According to TASK, N (space group Immm) (at 4.5 GPa) (remark: doubtful) has a direction-averaged hole mass mh (harmonic mean) of 3.385 m_0.